Computed values

tetragonal silver thiogallate was studied in r2SCAN, where its maximum longitudinal piezoelectric coefficient e_33* equals 0.29 C m⁻², its maximum longitudinal piezoelectric strain coefficient equals 5.8 pC/N, its largest shear piezoelectric strain coefficient equals 13.2 pC/N, its hydrostatic piezoelectric strain coefficient (magnitude) equals 0.0 pC/N, its largest longitudinal open-circuit electric field per unit uniaxial stress equals 69.8 mV m/N and its square of the maximum thickness-mode electromechanical coupling factor equals 1.0 %.

Al3CuPd2La3 [P-62m] was studied in r2SCAN, where its CIELAB lightness L* equals 81, its a* value equals -2, its b* equals 5 and its chroma C* equals 5.

Within r2SCAN+rVV10 shifted to the HSE06 gap, NOCl (nitrosyl chloride) [P21/c] is found to have a zero-frequency electronic refractive index of 2.14, a high-frequency dielectric constant ε_∞ of 4.58, a refractive index at a wavelength of 589 nm of 2.37, a static electronic birefringence of 0.551, a birefringence at a wavelength of 589 nm of 0.713 and a reciprocal dispersive power of 5.7.

ScTaO4 (scandium tantalate) [P21/c] was studied in GW (G0W0@r2SCAN), where its computed minimum direct energy gap equals 4.56 eV, its quasi-particle pole strength at the valence band top equals 0.76, its renormalisation factor Z at the conduction-band minimum equals 0.81, its computed band gap including spin-orbit coupling equals 4.55 eV and its computed minimum direct band gap with spin-orbit coupling equals 4.55 eV.

Within r2SCAN, PdCuS2 [P21/c] is found to have a cell volume per atom of 16.6 Å^3/atom.

In experiments on Ru4LaP12 (Im-3), the bulk modulus is 172 GPa (filled skutterudite). Within PBE0, Ru4LaP12 [Im-3] is found to have a K_0 of 186 GPa.

Rh3Y2Si [R-3m] was studied in PBEsol, where its basal-plane ρλ equals 18.98 10⁻¹⁶ Ω m², its c-axis resistivity–mean free path product equals 7.841 10⁻¹⁶ Ω m², its Poisson's ratio (Hill) equals 0.328, its longitudinal sound velocity v_l (polycrystalline) equals 5.343 km s⁻¹, its transverse wave speed c_T in a polycrystalline solid equals 2.704 km s⁻¹ and its elastic-constant Debye temperature T_D equals 352.2 K.

Within HSE06+D3, In4P6S18 [P21/c] is found to have a computed bandgap energy of 2.69 eV.

MnCa2Sb2 [Cmc21] was studied in r2SCAN + SOC, where its MAE per unit volume equals 0.12 MJ/m³ and its magnetic anisotropy ΔE equals 0.11 meV per magnetic atom.

Within r2SCAN, CoCrSe2 [P-31m] (remark: doubtful) is found to have a lowest ω_opt(Γ) (< 0 if imaginary) of 94.24 1/cm.

Within r2SCAN, Pd9RhMn2 [P4/mmm] is found to have a J_s of 0.82 T and a P(E_F) of -55 %.

Within HSE06, CaMn(SO4)2 [C2/m] is found to have a high-frequency dielectric constant ε_∞ of 2.54, a refractive index (RI) of 1.59, an optical anisotropy Δn of 0.012, a normal-incidence reflectance below the band gap of 0.053 and an electronic polarisability of 12.6 Å³ per formula unit.

HfZnK2O4 [I-4] was studied in r2SCAN + SOC, where its r2SCAN gap with SOC equals 3.55 eV.

Within HSE06, Ge2B2O5 [P1] is found to have a high-frequency dielectric constant ε_∞ of 3.54, a refractive index (RI) of 1.88, an optical anisotropy Δn of 0.043, a normal-incidence reflectance below the band gap of 0.094 and an electronic polarisability of 12.0 Å³ per formula unit.

Within r2SCAN, BaAl4O7 [Pnma] is found to have a barium phonon band centre of 67 1/cm, an aluminum phonon band centre of 488 1/cm and an oxygen phonon band centre of 485 1/cm.

Np2K3O7 [P-1] was studied in r2SCAN+U, where its energy above the ground-state hull equals 32 meV per atom and its mass density equals 5.79 g/cm3.

Within r2SCAN+rVV10, TlInSe2(100) covered by YF3(101) is found to have a separation work of 0.53 J m-2, a closest atomic contact across the interface of 2.84 Å and an interfacial dipole of -0.57 eV.

Within PBEsol+D3(BJ), AuAgSr2O4 [C2/m] (+1% biaxial strain in the (100) plane, other dimensions held) is found to have a computed bandgap energy of 0.71 eV.

Within PBEsol, Bi2Sn2InTl [Pm] (2 + 2 superlattice) is found to have a mean separation ⟨d⟩ between indium and its 12 closest neighbors of 3.388 Å and a mean separation ⟨d⟩ between thallium and its 12 closest neighbors of 3.443 Å.

CuNi4Co [P4/mmm] was studied in r2SCAN, where its absolute value of eQV_zz/h at the copper nucleus equals 0.857 MHz and its highest-frequency Cu NQR line equals 0.429 MHz.

VTa3Ge2C2 [P3m1] was studied in r2SCAN, where its Ta 5d projected DOS at the Fermi level (states/eV per Ta atom) equals 0.42, its V 3d projected DOS at the Fermi level (states/eV per V atom) equals 0.81, its Ge 4s projected DOS at the Fermi level (states/eV per Ge atom) equals 0.028, its Ge 4p projected DOS at the Fermi level (states/eV per Ge atom) equals 0.22 and its C 2p projected DOS at the Fermi level (states/eV per C atom) equals 0.085.

Within r2SCAN, the (101) surface of C11b NbSi2 [I4/mmm] is found to have a surface energy σ of 2.02 J m-2.

Bi3SbSe6 [P21/m] was studied in r2SCAN + SOC (remark: The undoped crystal's own electrons and holes change the coefficient by 10 μV/K or more up to 10¹⁸ per cm³ at 600 K and up to 10¹⁹ at 900 K, and the second set's often at heavier doping and lower temperature too. Those values, of which some even have their sign reversed, hang on the gap, and on giving electrons and holes the same relaxation time. r2SCAN usually makes a gap too narrow. HSE06 gives these bands a gap of 0.86 eV), where its thermopower S (undoped, best-conducting direction, 600 K) equals -399 μV/K, its thermopower S (undoped, best-conducting direction, 900 K) equals -271 μV/K, its Seebeck coefficient S of the undoped material at 600 K along the axis of second-highest conductivity equals -276 μV/K, its Seebeck coefficient S of the undoped material at 900 K along the axis of second-highest conductivity equals -184 μV/K, its S (undoped, third-best conducting axis, 600 K) equals -187 μV/K and its S (undoped, third-best conducting axis, 900 K) equals -138 μV/K.

Within r2SCAN, SnB2O3F2 [P31m] is found to have a cell volume per atom of 10.5 Å^3/atom.

ordered Sn0.375Si0.625 [R3m] was studied in PET-MAD-S 1.6 (machine-learned potential), where its Voigt–Reuss–Hill shear modulus equals 32.43 GPa, its modulus of elasticity (Hill average) equals 83.04 GPa, its elastic stiffness c11 equals 105.0 GPa, its elastic stiffness c12 equals 40.73 GPa, its elastic stiffness c13 equals 36.38 GPa and its elastic stiffness c33 equals 131.9 GPa.

Within r2SCAN, Zn2TiSc [P4/mmm] is found to have an unscreened intraband plasma energy of 3.14 eV, a lowest plasmon excitation energy of 14.08 eV, an opaque-surface solar absorptance α_sol of 48 %, a visible light transmission (VLT) through a 10 nm film of 25 % and an interband ε_2 averaged over 800–2500 nm of 24.

dolomite-type MgSnB2O6 was studied in r2SCAN, where its κ_L along a at 300 K (BTE, r2SCAN) equals 17.65 W/mK, its phonon thermal conductivity along b at 300 K from r²SCAN Boltzmann transport calculations equals 17.65 W/mK, its κ_L,c(300 K) from DFT (r2SCAN) + phonon BTE equals 12.16 W/mK, its r2SCAN BTE mean free path Λ_50 at 50% thermal conductivity accumulation at 300 K equals 58.5 nm, its average LTC at 300 K excluding isotope scattering, from r2SCAN Boltzmann transport calculations equals 16.56 W/mK and its r2SCAN BTE 4ph share of heat-carrying phonon scattering at T = 300 K equals 3.1 %.

Within r2SCAN, Bi2O2Te (bismuth oxytelluride) [C2/m] is found to have an E_f of -0.88 eV per atom.

AuRbTe2 [P4/mbm] was studied in r2SCAN+rVV10, where its B/G equals 1.93, its speed of sound (longitudinal) equals 2.41 km s⁻¹, its sound velocity v_T (shear mode) equals 1.33 km s⁻¹, its mean sound velocity v_m equals 1.48 km s⁻¹, its Θ_D equals 135 K and its κ_min equals 0.26 W/mK.

Within r2SCAN+rVV10, amorphous Ta-Al-Nb-Hf-O (cation ratio Ta:Al:Nb:Hf = 55:18:16:11) (remark: a learned potential made the glass; this method failed its lab check; its conductivities tend to be low) is found to have a κ_AF(300 K) of 0.693 W/mK and a thermal diffusivity a (T = 300 K) of 0.312 mm²/s.

PN2F5 [P1] was studied in SCAN+rVV10 (remark: doubtful), where its m_e* equals 2.69 m_e.

Mg4P6Sb12S [I-43m] was studied in MACE-MPA-0 (machine-learned potential), where its cell volume per atom equals 32.3 Å^3/atom.